DFT results

Formula  Space group  Theory  Result
Y2ZnIn  P4/mmm  vdW-DF-cx  volume of the unit cell 94.84 Å³; number of atoms in the cell 4
C2N3S3  P2_1/c  r²SCAN+rVV10  unit cell volume (32 atoms) 481.3 Å³
GaNbPt6  P4/mmm  r²SCAN  conventional cell volume (8 atoms) 122.7 Å³
Au2I4RbTl  I222  GGA-PBEsol  cell volume V 604.9 Å³; number of atoms in the cell 16
Br6TiW  P4_2/m  r²SCAN+U  volume of the conventional unit cell 541.0 Å³; number of atoms in the cell 16
CsI3Pb  I4/mcm  PET-OMAD-S (machine-learned potential)  unit-cell volume (Z = 4) 935.9 Å³
LaCuGeTe2Se  Cmcm  r²SCAN+rVV10  unit-cell volume (24 atoms) 605.5 Å³; volume per atom 25.23 Å³
K3CuAu2As2  C2/m  r²SCAN+rVV10  unit cell volume (Z = 2) 409.4 Å³